Simulation summary

According to r2SCAN meta-GGA, Ba₃O₅Ru in P4/mmm has a unit cell volume (9 atoms) of 140.3 Å³ and a volume per atom of 15.59 Å³.